Computed values

LiSn (space group #10) | r²SCAN | bandwidth of hyperbolic dispersion: 0.00 eV | mean ε2 over 800–2500 nm (interband only, no Drude term): 44
CuScW2O8 (space group #15) | r²SCAN | cell volume per atom: 11.4 Å³ per atom
LiNbO3-type MgTiO3 (space group R3c), Cl on O's site | r2SCAN with HSE06 band edges (remark: further charges may be stable) | ε(+1/0) − Ev: 4.27 eV | Ec − ε(+1/0): 0.84 eV
Sr3Ta2O3S4 (space group P63) | LDA | density of states N(E) averaged over approximately EF ± 0.4 eV: 0.282 states/eV per atom